Simulation summary

## tetragonal calcium lanthanum magnesium oxide CaLa2MgO (P4/mmm, tetragonal)
r2SCAN+rVV10 results
formation energy per atom: -1.28 eV per atom

## orthorhombic Cd3TeS2 (Fdd2, orthorhombic), hydrogen interstitial (H_i)
HSE06 results
remark: further charges may be stable
(+/-) defect level above the top of the valence band: 1.63 eV
(+/-) defect level below the bottom of the conduction band: 0.04 eV